Calculations on Hg4SiS6 (Cc) with r²SCAN yield an electron density-of-states effective mass of 0.14 m_e, an effective conduction band density of states (300 K) of 1.3e+18 per cm³, a ΔE to next CB of 1.36 eV, an effective mass of a hole (m*h) of 1.8 m_e, an effective hole mass for density of states calculations of 3.2 m_e and an effective valence band density of states (300 K) of 1.4e+20 per cm³.
With r²SCAN, we obtain for FrSm(SeO4)2 (P-3) an electron density-of-states effective mass of 0.58 m_e, an effective conduction band density of states (300 K) of 1.1e+19 per cm³, a ΔE to next CB of 1.17 eV, an effective mass of a hole (m*h) of 8.4 m_e, an effective hole mass for density of states calculations of 13 m_e and an effective valence band density of states (300 K) of 1.2e+21 per cm³.
Calculations on Ba3PtS2 (Immm) with r2SCAN+rVV10 yield an electron density-of-states effective mass of 1.3 m_e, an effective conduction band density of states (300 K) of 3.8e+19 per cm³, a ΔE to next CB of 0.44 eV, an effective mass of a hole (m*h) of 0.73 m_e, an effective hole mass for density of states calculations of 3.1 m_e and an effective valence band density of states (300 K) of 1.4e+20 per cm³.
Calculations on KPuVCl6 (P-31c) with r2SCAN+U+rVV10 yield an electron density-of-states effective mass of 23 m_e, an effective conduction band density of states (300 K) of 2.8e+21 per cm³, an energy of the next same-spin conduction band above the lowest conduction band of 0.00 eV, an energy separation to the opposite-spin conduction band minimum of 1.63 eV, an effective hole mass for density of states calculations of 17 m_e and an effective valence band density of states (300 K) of 1.8e+21 per cm³.
With r2SCAN+rVV10, we obtain for KNa2SbSe4 (I-42m) an electron density-of-states effective mass of 0.70 m_e, an effective conduction band density of states (300 K) of 1.5e+19 per cm³, a ΔE to next CB of 2.08 eV, an effective mass of a hole (m*h) of 1.8 m_e, an effective hole mass for density of states calculations of 2.9 m_e and an effective valence band density of states (300 K) of 1.3e+20 per cm³.
With r2SCAN+rVV10, we obtain for C7H7N5S (C2/c) an electron density-of-states effective mass of 6.7 m_e, an effective conduction band density of states (300 K) of 4.3e+20 per cm³, a ΔE to next CB of 0.00 eV, an effective mass of a hole (m*h) of 7.1 m_e, an effective hole mass for density of states calculations of 6.8 m_e and an effective valence band density of states (300 K) of 4.5e+20 per cm³.
With r²SCAN, we obtain for CuMgAuO4 (Imma) an electron density-of-states effective mass of 5.7 m_e, an effective conduction band density of states (300 K) of 3.4e+20 per cm³, a ΔE to next CB of 0.00 eV, an effective mass of a hole (m*h) of 2.2 m_e, an effective hole mass for density of states calculations of 4.9 m_e and an effective valence band density of states (300 K) of 2.7e+20 per cm³.
With r²SCAN, we obtain for NaLa(NH2)4 (Cc) an electron density-of-states effective mass of 0.49 m_e, an effective conduction band density of states (300 K) of 8.5e+18 per cm³, a ΔE to next CB of 1.18 eV, an effective mass of a hole (m*h) of 6.5 m_e, an effective hole mass for density of states calculations of 7.8 m_e and an effective valence band density of states (300 K) of 5.5e+20 per cm³.
With r2SCAN+rVV10, we obtain for lead(II) sulfide (P63mc) an electron density-of-states effective mass of 0.58 m_e, an effective conduction band density of states (300 K) of 1.1e+19 per cm³, a ΔE to next CB of 1.79 eV, an effective mass of a hole (m*h) of 0.37 m_e, an effective hole mass for density of states calculations of 0.86 m_e and an effective valence band density of states (300 K) of 2e+19 per cm³. In experiments on PbS (halite, Fm-3m), the hole mass is 0.1 m_e (density-of-states).
With r2SCAN+rVV10, we obtain for C18H14N4O2 (P-1) an electron density-of-states effective mass of 1.9 m_e, an effective conduction band density of states (300 K) of 6.5e+19 per cm³, a ΔE to next CB of 0.41 eV, an effective mass of a hole (m*h) of 8.8 m_e, an effective hole mass for density of states calculations of 9.8 m_e and an effective valence band density of states (300 K) of 7.7e+20 per cm³.
Calculations on K3Cu3Nb2Se8 (C2/c) with r2SCAN+rVV10 yield an electron density-of-states effective mass of 5.9 m_e, an effective conduction band density of states (300 K) of 3.6e+20 per cm³, a ΔE to next CB of 0.00 eV, an effective mass of a hole (m*h) of 2.4 m_e, an effective hole mass for density of states calculations of 4.7 m_e and an effective valence band density of states (300 K) of 2.5e+20 per cm³.
With r2SCAN+rVV10, we obtain for Tl2H2Te (R-3m) an electron density-of-states effective mass of 0.25 m_e, an effective conduction band density of states (300 K) of 3.2e+18 per cm³, a ΔE to next CB of 1.09 eV, an effective mass of a hole (m*h) of 0.39 m_e, an effective hole mass for density of states calculations of 0.39 m_e and an effective valence band density of states (300 K) of 6e+18 per cm³.
With r²SCAN, we obtain for Cs3AcNb2O8 (P-3m1) an electron density-of-states effective mass of 1.6 m_e, an effective conduction band density of states (300 K) of 5.1e+19 per cm³, a ΔE to next CB of 0.00 eV, an effective mass of a hole (m*h) of 7.4 m_e, an effective hole mass for density of states calculations of 13 m_e and an effective valence band density of states (300 K) of 1.2e+21 per cm³.
Calculations on FeTiSbO6 (P42nm) with r2SCAN+U yield an electron density-of-states effective mass of 4.0 m_e, an effective conduction band density of states (300 K) of 2e+20 per cm³, an energy of the next same-spin conduction band above the lowest conduction band of 0.22 eV, an effective mass of a hole (m*h) of 1.7 m_e, an effective hole mass for density of states calculations of 1.7 m_e and an effective valence band density of states (300 K) of 5.5e+19 per cm³.
With r²SCAN, we obtain for Ba2SrF6 (Immm) an electron density-of-states effective mass of 0.52 m_e, an effective conduction band density of states (300 K) of 9.4e+18 per cm³, a ΔE to next CB of 0.70 eV, an effective mass of a hole (m*h) of 8.3 m_e, an effective hole mass for density of states calculations of 18 m_e and an effective valence band density of states (300 K) of 1.8e+21 per cm³.
With r2SCAN+rVV10, we obtain for La3AlS6 (Cmc21) an electron density-of-states effective mass of 1.8 m_e, an effective conduction band density of states (300 K) of 6e+19 per cm³, a ΔE to next CB of 0.45 eV, an effective mass of a hole (m*h) of 1.3 m_e, an effective hole mass for density of states calculations of 2.0 m_e and an effective valence band density of states (300 K) of 7e+19 per cm³.